Compound; Symmetry; Theory; ΔEf [eV/atom]
Pt4Au7Cd; P3m1; r²SCAN; -0.1